First-principles data

## Sc2Ni2In (P4/mbm)
r²SCAN results
λ_e-ph: 0.28
Σλ_ν/λ for the three lowest phonon branches (ν = 1–3): 14 %
T_c: 0.00 K
T_c (anisotropic): 0.00 K
γ (with electron-phonon mass enhancement): 6.9 mJ/(K² mol of formula units)
density of states at the Fermi level for both spins: 0.46 per eV per atom

## tetragonal As₂Co₂La (I4/mmm, tetragonal)
PBEsol results
electron-phonon coupling strength in the minority spin channel: 0.81
transport e-ph coupling strength of minority-spin electrons: 0.48

## ZrZnGaAl (Pmmm)
r²SCAN results
λ_e-ph: 0.19
Σλ_ν/λ for the three lowest phonon branches (ν = 1–3): 25 %
T_c: 0.00 K
T_c (anisotropic): 0.00 K
γ (with electron-phonon mass enhancement): 2.5 mJ/(K² mol of formula units)
density of states at the Fermi level for both spins: 0.22 per eV per atom

## MgNi3B2 (P6422)
r²SCAN results
λ_e-ph: 0.10
Σλ_ν/λ for the three lowest phonon branches (ν = 1–3): 11 %
T_c: 0.00 K
T_c (anisotropic): 0.00 K
γ (with electron-phonon mass enhancement): 2.6 mJ/(K² mol of formula units)
density of states at the Fermi level for both spins: 0.17 per eV per atom

## tetragonal Ca₅Cu₂Ga (I4/mcm, tetragonal)
r²SCAN results
λ_e-ph: 0.31
Σλ_ν/λ for the three lowest phonon branches (ν = 1–3): 24 %
T_c: 0.00 K
T_c (anisotropic): 0.00 K
γ (with electron-phonon mass enhancement): 15 mJ/(K² mol of formula units)
density of states at the Fermi level for both spins: 0.60 per eV per atom